Calculated properties

Nb₃Ag₂S₆Te (Amm2)
functional: PET-OMAD-S (machine-learned potential)
cell volume V (Z = 2): 456.9 Å³

HfCs₂BrI₅ (I4mm)
functional: r²SCAN+SOC
unit cell volume: 800.8 Å³
number of formula units Z: 2
volume per atom: 44.49 Å³

Al₂AgCo (P4/mmm)
functional: PBE
cell volume V (Z = 1): 56.62 Å³
volume per atom: 14.15 Å³

Cs₂GeTe₂S (C2/m)
functional: r²SCAN+rVV10
cell volume V (24 atoms): 958.1 Å³

Rb6HgO4 (P63mc)
functional: r2SCAN
volume of the unit cell (22 atoms): 502.9 Å³
volume per atom: 22.86 Å³

Mo2SSe2Te (P3m1)
functional: MACE-MPA-0+D3(BJ) (machine-learned potential)
volume of the unit cell: 124.2 Å³
number of formula units Z: 1

GaNi₄Pt₄ (I4/mmm)
functional: HSE06
unit cell volume: 242.0 Å³
number of atoms in the cell: 18

MoTi₂Nb₂Ta (Cmmm)
functional: PBEsol
unit cell volume: 201.3 Å³
number of formula units Z: 2